DFT results

Sr4Ta2O9 (No. 150)
functional: HSE
εs: 28.0
experiment: Sr4Ta2O9 (phase not stated): static permittivity = 38 (ceramic, at microwave frequency)

ScTiTaO6 (No. 7)
functional: r²SCAN
εs: 29.3

cubic BaZrO3
functional: GGA-PBEsol
εs: 75.0
experiment: static permittivity = 39

InAl3N4 (No. 6), cell parameters taken from InGa3N4
functional: GGA-PBE
εs: 11.0

corundum-type In2O3 (No. 167)
functional: GGA-PBEsol
remark: doubtful
εs: 12.9